Calculated properties

HgZn2S3 (space group Fdd2) by r2SCAN meta-GGA => unit cell volume 2060 Å³, number of atoms in the cell 96, volume per atom 21.46 Å³
Pd2NiSi6 (space group Immm) by MACE-MPA-0 (machine-learned potential) => unit cell volume (Z = 2) 277.5 Å³
RuAu7 (space group Fm-3m) by PET-OMat-S (machine-learned potential) => unit cell volume 557.2 Å³, number of formula units Z 4
LaYAl2O6 (space group P3m1) by MACE-MPA-0 (machine-learned potential) => unit cell volume (10 atoms) 120.2 Å³, volume per atom 12.02 Å³
W4MoSi10 (space group C2/m) by r2SCAN meta-GGA => unit cell volume 402.6 Å³, number of formula units Z 2, volume per atom 13.42 Å³
BaPbTi2O6 (space group P4mm) by PW91 (remark: doubtful: it relaxed to a cell whose proportions differ from the given one's by over 8%) => unit cell volume (Z = 1) 132.2 Å³
RuPtAl2 (space group P4/mmm) by HSEsol => unit cell volume 53.04 Å³, number of formula units Z 1
Y2HgO4 (space group P-3m1) by r2SCAN meta-GGA => unit cell volume (7 atoms) 111.0 Å³
MgHg2S3 (space group Immm) by MACE-MPA-0 (machine-learned potential) => unit cell volume 249.8 Å³, number of formula units Z 2, volume per atom 20.82 Å³
Cd4ZnS2Te3 (space group R3m) by PBE0 => unit cell volume (hexagonal axes) 895.2 Å³, number of formula units Z 3
BaAuO2 (space group C2/m) by r2SCAN meta-GGA => unit cell volume (16 atoms) 289.3 Å³
LiMoN2 (space group P63/mmc) by r2SCAN meta-GGA => unit cell volume (8 atoms) 75.92 Å³, volume per atom 9.490 Å³
Ta2WVC4 (space group Cmmm) by r2SCAN meta-GGA => unit cell volume 167.3 Å³, number of atoms in the cell 16
La2AgSn (space group Fm-3m) by r2SCAN meta-GGA => unit cell volume 473.8 Å³, number of formula units Z 4
MgAgSeSO6 (space group Cm) by GGA-PBEsol => unit cell volume 283.3 Å³, number of atoms in the cell 20, volume per atom 14.17 Å³
CsMgBr3 (space group P63/mmc) by SCAN => unit cell volume 326.7 Å³, number of formula units Z 2
Ta2CrFeRu2 (space group C2/m) by MACE-MPA-0 (machine-learned potential) => unit cell volume 175.2 Å³, number of formula units Z 2
TlV2Cl8 (space group C2/m) by r2SCAN+U+rVV10 => unit cell volume (Z = 2) 642.8 Å³, volume per atom 29.22 Å³
GeSb2Te4 (space group I-4m2) by GGA-PBE => unit cell volume (14 atoms) 453.5 Å³, volume per atom 32.39 Å³
TlAgSe (space group P4/nmm) by r2SCAN+rVV10 => unit cell volume (6 atoms) 150.6 Å³
Hf2CN (space group R-3m) by r2SCAN meta-GGA => unit cell volume (hexagonal axes, 12 atoms) 144.7 Å³
Y3ZnNiCuAl3 (space group P-6) by PET-OMat-S (machine-learned potential) => unit cell volume (Z = 1) 173.4 Å³
CaYOF3 (space group P4/nmm) by r2SCAN+rVV10 => unit cell volume (12 atoms) 158.8 Å³
KCaLuH6 (space group P-6m2) by r2SCAN meta-GGA => unit cell volume 106.9 Å³, number of atoms in the cell 9
TiMoW4PtAl (space group Pm) by r2SCAN meta-GGA => unit cell volume (Z = 1) 124.2 Å³
InB3Sb4 (space group Cm) by HSE06 hybrid DFT => unit cell volume 344.5 Å³, number of atoms in the cell 16
W6NiGa (space group Pm-3) by DFT-LDA => unit cell volume (Z = 1) 115.8 Å³
Si3N (space group Cmmm) by rev-vdW-DF2 => unit cell volume (16 atoms) 522.4 Å³
AlGa2NAs2 (space group Imm2) by mBEEF => unit cell volume (12 atoms) 216.6 Å³
La2Mo3O12 (space group C2/c) by r2SCAN meta-GGA => unit cell volume (Z = 4) 1034 Å³
PbCd2UO6 (space group R-3) by r2SCAN meta-GGA => unit cell volume (hexagonal axes, Z = 3) 464.7 Å³, volume per atom 15.49 Å³
NaAlH4 (space group Cmcm) by MS1 => unit cell volume 314.1 Å³, number of atoms in the cell 24